Simulation summary

At the PBEsol, at the ground state's structure level, Sr3SiO5 [P4/ncc, #130] shows an estimated E_C − E_5d(Ce³⁺) of 1.14 eV.